Computed values

| Formula | Symmetry | Functional | Result |
|---|---|---|---|
| YScTa2O8 | P2 | GGA-PBEsol | unit-cell volume 144.9 Å³; number of atoms in the cell 12; volume per atom 12.07 Å³ |
| Li8HgCd3Cl16 | C2/m | r2SCAN+rVV10 | volume of the unit cell (56 atoms) 1192 Å³ |
| LaRuAl | Pnma | r²SCAN | unit cell volume 247.8 Å³; number of formula units Z 4; volume per atom 20.65 Å³ |
| SnLi2Ge2 | No. 127 | r²SCAN | unit cell volume 182.6 Å³; number of formula units Z 2 |
| IrZnGa | Fdd2 | r²SCAN | conventional cell volume 334.3 Å³; number of formula units Z 8; volume per atom 13.93 Å³ |
| Al4GaN5 | No. 44 | LAK | volume of the unit cell 214.7 Å³; number of formula units Z 2 |
| Co2Tb3Ge4 | No. 12 | r²SCAN | unit-cell volume (Z = 2) 339.7 Å³; volume per atom 18.87 Å³ |
| NbLuS4 | No. 15 | B3LYP+SOC | volume of the conventional unit cell (24 atoms) 528.8 Å³; volume per atom 22.04 Å³ |
| PbSn3Ag2As6 | No. 1 | r²SCAN | unit cell volume 339.2 Å³; number of formula units Z 1; volume per atom 28.27 Å³ |
| ZnAu(CN)3 | Ima2 | r²SCAN | cell volume V 751.4 Å³; number of atoms in the cell 32; volume per atom 23.48 Å³ |
| Al4Ni2MoTi | No. 25 | r2SCAN-L | volume of the unit cell (8 atoms) 110.5 Å³ |
| ilmenite-type LiAsO3 | - | PET-OMat-S (machine-learned potential) | volume of the conventional unit cell (hexagonal axes, 30 atoms) 299.3 Å³; volume per atom 9.977 Å³ |